First-principles data

Q: What does DFT-r2SCAN give for Cu2InGaS4 [No. 82]?
A: The largest longitudinal e is 0.22 C/m², the largest longitudinal d is 2.5 pC/N, the largest shear d is 5.0 pC/N, the size of hydrostatic d is 0.0 pC/N, the largest longitudinal g is 26.3 mV m/N and the largest thickness coupling k2 is 0.4 %.